First-principles data

a symmetry test for polarity (on r2SCAN+U's structure) predicts that Y2Mo2O7 (I4_1/a, #88) has an ideal polarisation reversal field of 0 MV/cm.
a switching path (energies and Berry phases in r2SCAN) gives LiNbO3-type MgTiO3 an ideal polarisation reversal field of 23.8 MV/cm.